| Formula | Space group | Method | Result |
|---|---|---|---|
| BiHg₄Se₂Cl₅ | P2₁/c | r²SCAN+rVV10 | unit cell volume (48 atoms) 1382 Å³ |
| LuGa₂AlO₆ | R-3 | DFT-HSE06 | cell volume (hexagonal axes) 322.7 Å³; number of formula units Z 3; volume per atom 10.76 Å³ |